First-principles data

Formula; Symmetry; Case; Functional; Remark; Result
trigonal Al₄Ag₇Mg; P3̄m1, trigonal; -; r2SCAN; -; enthalpy of formation -0.06 eV atom⁻¹
iridium(111)/monolayer tin monoxide junction; -; -; r2SCAN+rVV10 with HSE06 band edges; this method failed a lab check: a barrier's change between two contacts, against spectra; "n-type Schottky barrier height 1.688 eV; p-type Schottky barrier height 2.30 eV"
tetragonal PdLa₅Se₄; I4/mmm, tetragonal; -; r2SCAN+rVV10; -; cell volume per atom 28.1 Å^3/atom
tetragonal SnIn₂Te₄; I4̄, tetragonal; p-type transport; r2SCAN with spin–orbit coupling; The undoped crystal's own electrons and holes change the coefficient by 10 μV/K or more up to 10¹⁹ per cm³ at 600 K and up to 10¹⁹ at 900 K, and the second set's often at heavier doping and lower temperature too. Those values, of which some even have their sign reversed, hang on the gap, and on giving electrons and holes the same relaxation time. r2SCAN usually makes a gap too narrow. HSE06 gives these bands a gap of 0.66 eV; "(S²σ/τ)_max at T = 300 K 20 ×10¹⁰ W/(m K² s); (S²σ/τ)_max at T = 600 K 46 ×10¹⁰ W/(m K² s); (S²σ/τ)_max at T = 900 K 62 ×10¹⁰ W/(m K² s)"